La3AlCO4 (space group P4/nmm)
functional: DFT (r2SCAN)
unit cell volume: 614.2 Å³
number of atoms in the cell: 36